Calculated properties

BaEu<sub>2</sub>PtO<sub>5</sub> (P-4b2) by r²SCAN (remark: may be too low, without LO-TO splitting) -> maximum phonon frequency 652 cm-1
CaFeNiAs<sub>2</sub> (I-4m2) by HSE06 -> calculated band gap 0.00 eV
GaAlO3 (Pna21) by r²SCAN -> powder SHG coefficient 0.32 pm/V, largest nonlinear optical coefficient d with fundamental and second harmonic polarised in the same direction 0.67 pm/V, nonlinear optical Miller delta δ<sub>M</sub> 0.022 pm/V
4H-SiC (P6<sub>3</sub>mc), interstitial O atom neighboring an interstitial O atom (O<sub>i</sub>–O<sub>i</sub>) by HSE06 (remark: O_i–O_i(+2) can rearrange into a lower defect) -> transition level ε(+2/0) measured from the VBM 0.53 eV, transition level ε(+2/0) measured down from the CBM 2.61 eV
NaLiLa2S4 (Imma) by HSE06 -> calculated smallest direct gap 3.16 eV, bandgap calculated with spin–orbit coupling (SOC) 3.13 eV
Ag<sub>2</sub>MgCr<sub>2</sub>O<sub>8</sub> (Amm2) by r²SCAN -> K<sub>0</sub> 64 GPa
YO(NO<sub>3</sub>) (Pcca), T = 300 K by r²SCAN+rVV10 -> cubic-to-harmonic force ratio in percent at classical thermal displacements 13
MgTi<sub>4</sub>S<sub>8</sub> (R-3m) by HSE06 -> calculated band gap 0.00 eV